With r2SCANh, we obtain for GeAs [C2/m, monoclinic] a unit-cell volume (Z = 16) of 832.0 Å³.